First-principles data

K3Np2O9Zn [P-3m1] was studied in r2SCAN, where its sizes of spin moments (with spin-orbit coupling, Np) equals 0.47 μB.
AcCeNa2Te4 [P2/m] was studied in r²SCAN+rVV10, where its sizes of spin moments (with spin-orbit coupling, Ce) equals 1.04 μB.
Li2MgTe4U [P2/m] was studied in r²SCAN+rVV10, where its sizes of spin moments (with spin-orbit coupling, U) equals 2.05 μB.
Within r2SCAN, AgNpS4Zr [Imma] is found to have a sizes of spin moments (with spin-orbit coupling, Np) of 3.35 μB.
Within r²SCAN+rVV10, C11H18EuI2N4O3 [P-1] is found to have a sizes of spin moments (with spin-orbit coupling, Eu) of 6.47 μB and a net spin moment (with spin-orbit coupling) of 6.98 μB per formula unit.
Within r2SCAN, AgPb2IrO6 [R3] is found to have a sizes of spin moments (with spin-orbit coupling, Ir) of 0.32 μB.
Within r²SCAN+U, Br4Cs2Pu [I4/mmm] is found to have a sizes of spin moments (with spin-orbit coupling, Pu) of 5.35 μB and a net spin moment (with spin-orbit coupling) of 5.87 μB per formula unit.
SnNb2F11 [Ibam] was studied in r2SCAN, where its sizes of spin moments (with spin-orbit coupling, Nb) equals 0.24 μB and its net spin moment (with spin-orbit coupling) equals 1.00 μB per formula unit.
Co5IrZr6 [Cmmm] was studied in r2SCAN, where its sizes of spin moments (with spin-orbit coupling, Zr) equals 0.15 μB, its sizes of spin moments (with spin-orbit coupling, Co) equals 1.56 μB, its sizes of spin moments (with spin-orbit coupling, Ir) equals 0.20 μB and its net spin moment (with spin-orbit coupling) equals 5.75 μB per formula unit.
F6RbTl2V [P21/c] was studied in r²SCAN+U, where its sizes of spin moments (with spin-orbit coupling, V) equals 1.53 μB and its net spin moment (with spin-orbit coupling) equals 2.00 μB per formula unit.
Np3PuRb4Se8 [R-3m] was studied in r²SCAN+rVV10, where its sizes of spin moments (with spin-orbit coupling, Np) equals 3.60 μB, its sizes of spin moments (with spin-orbit coupling, Pu) equals 4.72 μB and its net spin moment (with spin-orbit coupling) equals 16.49 μB per formula unit.
Li2Mn3I8 [R-3m] was studied in r²SCAN+U+rVV10, where its sizes of spin moments (with spin-orbit coupling, Mn) equals 4.63 μB.
K3Mn2Se6U [C2/m] was studied in r²SCAN+rVV10, where its sizes of spin moments (with spin-orbit coupling, Mn) equals 4.44 μB, its sizes of spin moments (with spin-orbit coupling, U) equals 1.39 μB and its net spin moment (with spin-orbit coupling) equals 10.94 μB per formula unit.
La2PaRb3S6 [C2/m] was studied in r²SCAN+rVV10, where its sizes of spin moments (with spin-orbit coupling, Pa) equals 0.98 μB.
Within r2SCAN, Li4PtRhO6 [C2] is found to have a sizes of spin moments (with spin-orbit coupling, Rh) of 0.47 μB.
HgVSe2 [P63/mmc] was studied in r²SCAN+rVV10, where its sizes of spin moments (with spin-orbit coupling, V) equals 1.04 μB.
TlMn3(CO3)4 [R32] was studied in r²SCAN+U, where its sizes of spin moments (with spin-orbit coupling, Tl) equals 0.20 μB, its sizes of spin moments (with spin-orbit coupling, Mn) equals 4.20 μB and its net spin moment (with spin-orbit coupling) equals 14.00 μB per formula unit.
Within r2SCAN, Ni5Pt [Amm2] is found to have a sizes of spin moments (with spin-orbit coupling, Ni) of 0.85 μB, a sizes of spin moments (with spin-orbit coupling, Pt) of 0.36 μB and a net spin moment (with spin-orbit coupling) of 4.23 μB per formula unit.
Within r²SCAN+rVV10, CsI6Na2Pu [R3] is found to have a sizes of spin moments (with spin-orbit coupling, Pu) of 4.76 μB and a net spin moment (with spin-orbit coupling) of 4.87 μB per formula unit.
Within r2SCAN, InSnV6 [Pm-3] is found to have a sizes of spin moments (with spin-orbit coupling, V) of 1.58 μB.
AgPuS3Tl [Cmcm] was studied in r2SCAN, where its sizes of spin moments (with spin-orbit coupling, Pu) equals 3.90 μB and its net spin moment (with spin-orbit coupling) equals 3.86 μB per formula unit.
Within r2SCAN, AmBe2F8K2 [R-3m] is found to have a sizes of spin moments (with spin-orbit coupling, Am) of 6.27 μB and a net spin moment (with spin-orbit coupling) of 6.87 μB per formula unit.
Within r2SCAN, NiRhSnTi [I-4m2] is found to have a sizes of spin moments (with spin-orbit coupling, Ti) of 0.22 μB, a sizes of spin moments (with spin-orbit coupling, Ni) of 0.57 μB, a sizes of spin moments (with spin-orbit coupling, Rh) of 0.20 μB and a net spin moment (with spin-orbit coupling) of 1.02 μB per formula unit.
HfMn4In [F-43m] was studied in r2SCAN, where its sizes of spin moments (with spin-orbit coupling, Mn) equals 3.26 μB.